formula & space group & theory & hole self-trapping energy [eV] & ε$_{STH}$ − ε$_{VBM}$ [eV] \\
\hline
GaSbO4 & I41md & r2SCAN meta-GGA & 0.33 & 1.35 \\
KLa$_2$AuO$_5$ & #127 & r2SCAN meta-GGA & 0.61 & 1.48 \\